First-principles data

| Compound | Space group | Functional | Volume [Å³ per atom] |
|---|---|---|---|
| AlInCdSe4 | I-4, No. 82 | r²SCANh | 27.9 |
| PuNp2O6 | Immm, No. 71 | DFT-r2SCAN | 13.3 |
| Sb2S | R-3m, No. 166 | r²SCAN+rVV10 | 35.4 |
| CaN6 | Fddd | DFT-HSE06 | 13.5 |